Simulation summary

Al3Cu2Rh(101) surface (P4/mmm, No. 123), film 11.4 angstroms in thickness / HSE / theoretical band-gap energy 0.0 eV
Ra3MnPaS6 (R-3c) / r²SCAN+rVV10 / Mn 3d electron count per atom (filled states) 5.3 / mean energy of the filled manganese 3d states measured from the valence band edge -3.72 eV / Pa 6d electron count per atom (filled states) 2.5 / Pa 5f electron count per atom (filled states) 1.8 / mean energy of the filled protactinium 5f states measured from the valence band edge -1.34 eV / S 3p electron count per atom (filled states) 5.1
Dy5SiS5 (C2/m, No. 12) / r²SCAN (remark: 4f moments left out) / net spin moment 0.0 μB/atom
SnCaTl2O6 (R3, No. 146) / r²SCAN / distance to the convex hull 26 meV/atom / cohesion energy 4.27 eV per atom / density ρ 7.98 g/cm3 / E_form (SOC) -1.595 eV per atom
ordered W0.5Mo0.5Te1.5Se0.5 (P-6m2, No. 187) / r²SCAN+rVV10 / mean W on-site force constant 298 N/m / mean Mo on-site force constant 283 N/m / mean Te on-site force constant 174 N/m / mean Se on-site force constant 176 N/m
GaFe6Y12 (Im-3, No. 204) / r²SCAN+SOC / orbital magnetic moment of yttrium with spins along the a axis -0.003 μB / orbital magnetic moment of iron with spins along the a axis 0.040 μB
FeBe5 (F-43m) / r²SCAN / ħω_p (intraband, unscreened) 2.36 eV / lowest-energy plasmon 20.21 eV / fraction of incident sunlight absorbed by an opaque specimen 45 % / luminous transmittance of a 10 nm thick film 26 % / average imaginary part of the interband relative permittivity (800–2500 nm) 41
Ga2CuSe3S (P1, No. 1) / r²SCAN / ⟨V_Bader⟩(Cu) 14.3 Å³ / ⟨V_Bader⟩(Ga) 14.1 Å³ / ⟨V_Bader⟩(Se) 29.5 Å³ / ⟨V_Bader⟩(S) 26.8 Å³
CrV4Ti (P4/mmm, No. 123) / r²SCAN / CIE L* 78 / CIELAB a* 0.00 / b* (CIELAB color) -1 / CIELAB chroma 1
ZrNiZn11 (C2/m) / r²SCAN / absorption cross section per unit volume of a small sphere in water from 400 to 700 nm 12 μm²/μm³ / absorption cross section per unit volume of a small sphere in water from 700 to 1350 nm 5.1 μm²/μm³
U2Ni21B6 (Fm-3m) / r²SCAN / electric field gradient Vzz at U 0.00 ×10²¹ V/m² / electric field gradient Vzz at B 0.29 ×10²¹ V/m² / ηQ(B) 0.00 / abs(CQ) for B 0.285 MHz / highest nuclear quadrupole resonance frequency of boron 0.143 MHz
YSr2SbO6 (R-3, No. 148) / r²SCAN / formation energy per atom -2.9 eV per atom